First-principles data

| formula | symmetry | functional | mean atoms-in-molecules (AIM) charge on Pd [e] | mean atoms-in-molecules (AIM) charge on Ac [e] | mean atoms-in-molecules (AIM) charge on Ta [e] | mean atoms-in-molecules (AIM) charge on O [e] |
|---|---|---|---|---|---|---|
| TaPdAcO₆ | P3̄1c, no. 163 | r²SCAN | 1.51 | 2.43 | 3.01 | -1.16 |